{"compound": "NiGa2Cl8", "space_group": "C2/c", "method": "r2SCAN+U+rVV10", "phonon free energy at 50 K [meV atom⁻¹]": 34, "phonon free energy at 100 K [meV atom⁻¹]": 29, "phonon free energy at 200 K [meV atom⁻¹]": 9, "phonon free energy at 298 K [meV atom⁻¹]": -21, "phonon free energy at 600 K [meV atom⁻¹]": -157, "phonon free energy at 1000 K [meV atom⁻¹]": -395}
{"compound": "Ti2RuIn", "space_group": "P4/mmm", "method": "DFT (r2SCAN)", "imaginary part of the interband dielectric function at 0.5 eV": 33, "imaginary part of the interband dielectric function at 0.75 eV": 25, "imaginary part of the interband dielectric function at 1 eV": 26, "imaginary part of the interband dielectric function at 1.25 eV": 28, "imaginary part of the interband dielectric function at 1.5 eV": 31, "imaginary part of the interband dielectric function at 2 eV": 33}
{"compound": "HoCoGa", "space_group": "Pnma", "method": "DFT (r2SCAN)", "average Bader volume per Ho atom [Å3]": 16.6, "average Bader volume per Co atom [Å3]": 17.2, "average Bader volume per Ga atom [Å3]": 19.3}
{"compound": "lanthanum monosulfide on top of 3C-SiC(110)", "method": "r2SCAN with HSE06 band edges", "remark": "this method failed its lab check", "n-type barrier height [eV]": 0.58, "p-type barrier height [eV]": 1.65}
{"compound": "NiTaO4", "space_group": "I41md", "system": "300 K", "method": "r2SCAN+U", "lattice thermal conductivity along the a axis within a single 100 nm grain [W m-1 K-1]": 4.8, "lattice thermal conductivity κL of an individual 100 nm crystallite along the b axis [W m-1 K-1]": 4.8, "c-axis lattice thermal conductivity of a single 100 nm grain [W m-1 K-1]": 6.1}
{"compound": "La2CuIn", "space_group": "Fm-3m", "method": "DFT (r2SCAN)", "average Bader volume per La atom [Å3]": 25.7, "average Bader volume per Cu atom [Å3]": 26.4, "average Bader volume per In atom [Å3]": 35.7}
{"compound": "Ag2CdSiTe4", "space_group": "I-4", "method": "hybrid DFT (HSE06)", "theoretical smallest direct gap [eV]": 1.44}
{"compound": "Be2SnGeP2As2", "space_group": "C2", "method": "PET-OMAD-S (machine-learned potential)", "lowest zone-centre optic mode frequency (negative when imaginary) [cm⁻¹]": 95.96}